Simulation summary

Compound	Symmetry	Method	Remark	Result
2H-WSe2	P63/mmc	vdW-DF-cx	-	volume of the conventional unit cell (6 atoms) 121.2 Å³
monoclinic Pb8TeSSe6	P2/m	GGA-PBE	-	unit cell volume 494.0 Å³; number of formula units Z 1; volume per atom 30.88 Å³
TiTa3Nb4	P4/mmm	HISS	-	volume of the conventional unit cell (Z = 1) 143.0 Å³
rhombohedral Al4PtCo3	R3	r²SCAN	-	volume of the unit cell (hexagonal axes, Z = 3) 305.1 Å³
trigonal ZrWTa4C6	P3m1	GGA-PBE	-	cell volume V (Z = 1) 136.0 Å³
tetragonal Al2CuSrSi	I4mm	GGA-PBE	-	volume of the unit cell (Z = 2) 192.8 Å³; volume per atom 19.28 Å³
monoclinic Pd2NiCo	P2/m	GGA-PBEsol	-	unit-cell volume 50.93 Å³; number of atoms in the cell 4; volume per atom 12.73 Å³
trigonal HfVS3Se	P3m1	vdW-DF-cx	-	unit-cell volume 119.6 Å³; number of atoms in the cell 6; volume per atom 19.94 Å³
trigonal In2AuPd	P-3m1	LAK	-	cell volume 93.45 Å³; number of formula units Z 1
cubic Te	Pm-3m	vdW-DF3-opt1	-	volume of the conventional unit cell (1 atom) 31.95 Å³
monoclinic InSb3S6	P21/m	r2SCAN+rVV10	-	unit cell volume (20 atoms) 498.4 Å³; volume per atom 24.92 Å³
tetragonal PdZrTiHf	P4mm	GGA-PBEsol	-	cell volume (4 atoms) 73.56 Å³; volume per atom 18.39 Å³
hexagonal CdAg3	P63/mmc	GGA-PBEsol	-	cell volume 138.4 Å³; number of atoms in the cell 8
monoclinic Be2(BO3)(OH)·H2O	Cc	r2SCAN+rVV10	-	unit cell volume 355.1 Å³; number of atoms in the cell 44
trigonal TaSi3C4	P3m1	GGA-PBEsol	-	unit cell volume (8 atoms) 90.78 Å³
monoclinic KAsSe2	Cc	RPBE	-	unit cell volume (32 atoms) 1231 Å³
orthorhombic ZnAgSc2	Pmma	GGA-PBEsol	-	cell volume V 149.5 Å³; number of formula units Z 2
monoclinic Mg4SrO5	C2/m	GGA-PBEsol	-	unit-cell volume (20 atoms) 223.3 Å³
orthorhombic Al4CuNiRh2	Amm2	r²SCAN	-	cell volume 205.5 Å³; number of atoms in the cell 16; volume per atom 12.84 Å³
tetragonal KCsH2Br4	I422	r²SCAN	-	conventional cell volume 511.2 Å³; number of formula units Z 2; volume per atom 31.95 Å³
tetragonal Zr2CN	P4/mmm	GGA-PBE	-	unit cell volume 50.38 Å³; number of formula units Z 1
monoclinic MoCrN3F3	Cm	rev-vdW-DF2	-	volume of the conventional unit cell 233.6 Å³; number of atoms in the cell 16
Ba2Ge2Se5	Pnma	r2SCAN+rVV10	-	unit cell volume 1058 Å³; number of formula units Z 4
TeN2	Fd-3m	HSE	-	volume of the unit cell (24 atoms) 606.9 Å³
monoclinic InAlN2	Cm	GGA-PBEsol	-	cell volume (24 atoms) 251.4 Å³
monoclinic Cd3Mg5Ag2I18	C2	r2SCAN+rVV10	-	cell volume 1945 Å³; number of atoms in the cell 56
orthorhombic PbGeZrTiO6	Pmm2	MACE-MPA-0 (machine-learned potential)	doubtful: it relaxed to a cell whose proportions differ from the given one's by over 8%	cell volume V 147.5 Å³; number of formula units Z 1
orthorhombic GaAg6Mg5	Immm	GGA-PBEsol	-	unit cell volume 416.6 Å³; number of atoms in the cell 24; volume per atom 17.36 Å³
monoclinic Ga6ScAlN8	C2/m	GFN1-xTB (tight binding)	-	unit cell volume 337.3 Å³; number of formula units Z 2; volume per atom 10.54 Å³
orthorhombic Ga3Cu2Mn7	Immm	r²SCAN	-	unit-cell volume 340.8 Å³; number of atoms in the cell 24
cubic AgAu	Pm-3m	r²SCAN	-	unit cell volume (2 atoms) 35.22 Å³; volume per atom 17.61 Å³
MnSn2	Pnnm	PET-OMat-S (machine-learned potential)	not the ground state	cell volume V 136.0 Å³; number of formula units Z 2